Calculated properties

amorphous Si0.7Al0.3N1.23 on GaN by dielectric-dependent PBE0 (remark: a learned potential made the glass) -> computed forbidden gap width of the dielectric 4.670 eV
Cs$_2$PbPoSe (P2$_1$/m) by r2SCAN+rVV10 -> main component V$_{zz}$ of the EFG tensor at Pb -30.6 ×10²¹ V/m², η$_Q$(Pb) 0.01, main component V$_{zz}$ of the EFG tensor at Po -60.9 ×10²¹ V/m², η$_Q$(Po) 0.40, main component V$_{zz}$ of the EFG tensor at Se 23.5 ×10²¹ V/m², η$_Q$(Se) 0.11
Ta$_2$O$_3$(TeO$_3$)$_2$ (P2$_1$/c), Te on the Ta site, 4e site (0.37, 0.0, 0.6) by DD-RSH-CAM -> (1+/1-) transition level above the valence band 3.65 eV, (1+/1-) transition level below the conduction band 2.21 eV
neodymium triformate(11$\bar{2}$0) surface (R3m), outermost layer O, subsurface H, C and O, from the bulk band edges by HSE06 (remark: 4f levels left out) -> surface electron affinity 1.7 eV
BaMg$_5$Au$_2$ (Immm) by r²SCAN -> elastic stiffness constant C$_{11}$ 57.4 GPa, elastic stiffness constant C$_{12}$ 31.6 GPa, elastic stiffness constant C$_{13}$ 33.3 GPa, elastic stiffness constant C$_{22}$ 82.3 GPa, elastic stiffness constant C$_{23}$ 29.9 GPa, elastic stiffness constant C$_{33}$ 63.2 GPa
K$_2$Hf$_3$OF$_{12}$ (R$\bar{3}$m) by r²SCAN -> cohesive energy E$_c$ including the spin-orbit interaction 5.75 eV per atom
calomel (dimercury dichloride) by revPBE (remark: it relaxed far from the starting structure; the highest polar mode's) -> ν$_{TO}$(Γ) 269 cm⁻¹
La$_5$InTe$_8$ (I$\bar{4}$) by r2SCAN+rVV10 and r2SCAN -> Frohlich constant for electrons 0.962, polaron binding energy E$_{pol}$ (electron) 17 meV, polaron effective mass m*$_p$ (electron) 0.68 m₀, hole Fröhlich coupling constant 1.01, h⁺ polaron binding energy 18 meV, hole polaron effective mass 0.73 m₀
Cs2PtNpO6 (I4/mmm) by r²SCAN -> conduction-band effective mass parallel to the ab plane 1.4 m₀, electron effective mass along [001] 45 m₀
AcTaO$_4$(010) surface (Cmc2$_1$) by r²SCAN -> VBM depth below vacuum 6.5 eV
V$_3$MnSe$_8$ (R$\bar{3}$m) by PBEsol+DMFT (remark: not the ground state) -> largest lasting magnetic moment of any d shell in the paramagnetic regime 3.023 μB, max. d-shell μ$_{inst}$ 3.282 μB
ordered Nb$_{0.5}$Ta$_{0.5}$ (Cmmm) by PBEsol -> formation energy from the elements 0.0 eV per atom
Ba$_6$PdCu(10$\bar{1}$1) surface (P$\bar{3}$1c), outermost layer Ba, subsurface Ba, Ba and Pd by r²SCAN -> workfunction 2.3 eV
WTeSe (Pnnm) by r²SCAN -> volume per atom 25 A^3/atom
CoNiSi(110) surface (Pnma), 8.8 Å thick layer by PBEsol -> workfunction 4.8 eV
MgMnO$_2$ (R$\bar{3}$m) by r2SCAN+U -> incompressibility 163 GPa
MgCd$_3$(CO$_3$)$_4$ (R$\bar{3}$) by r²SCAN -> electron effective mass for density of states calculations 0.86 m₀, 300 K effective density of conduction-band states N$_C$ 2e+19 cm⁻³, splitting between the lowest and second-lowest conduction bands 0.19 eV, hole effective mass m$_h$* 3.6 m₀, hole density-of-states effective mass 12 m₀, valence-band effective DOS at 300 K 1e+21 cm⁻³
magnesium metagermanate (R$\bar{3}$), temperature: 300, mass of: Mg, mass: 65.4 by Boltzmann equation in PET-MAD, on a structure that the potential relaxed and DFT didn't, with Mg's mass set to 65.4 -> orientationally averaged κ$_{ph}$ at T = 300 K from the BTE with a machine-learned force field and an artificial mass for one element 15.06 W/mK, maximum directional κ$_{lat}$ at T = 300 K from the phonon BTE with an ML potential and an artificial mass for one element 15.75 W/mK, lattice thermal conductivity along the least conductive direction at 300 K (BTE, machine-learned potential, atomic mass of one element changed) 13.68 W/mK, lattice thermal conductivity anisotropy ratio κ$_{max}$/κ$_{min}$ at 300 K (BTE, machine-learned potential, one element's mass changed) 1.15, average isotopically pure lattice thermal conductivity at 300 K (BTE, machine-learning potential, atomic mass of one element changed) 15.56 W/mK, mean frequency-normalised phonon broadening at 300 K from Boltzmann transport using an ML force field with one element's atomic mass artificially changed 1.33 %
Na$_3$CeBr$_6$ (C2) by r2SCAN+U -> magnetic moment at the Ce site 1.01 μB
α-aluminium oxide (R$\bar{3}$c), substitutional C on the Al site complexed with substitutional Ga on the Al site by r²SCAN -> (3+/2+) triple donor level above the valence band -0.37 eV, (2+/1+) double donor level above the valence band 0.04 eV
Ti$_2$RhIr (Fm$\bar{3}$m) by r²SCAN -> titanium 3d density of states at the Fermi energy per eV per titanium atom 0.99, rhodium 4d density of states at the Fermi energy per eV per rhodium atom 0.77, iridium 5d density of states at the Fermi energy per eV per iridium atom 0.40
MnPt3O8 (R-3m) by HSE06+BSE -> E$_b$ (lowest direct exciton) 0.529 eV, lowest dipole-allowed exciton energy 2.223 eV
CsZnIn$_2$Br$_5$ (I4/mcm) by r2SCAN+rVV10 -> volume per atom 32 A^3/atom
Mn$_3$Ga$_2$C (P4$_1$32) by r²SCAN -> incompressibility 129 GPa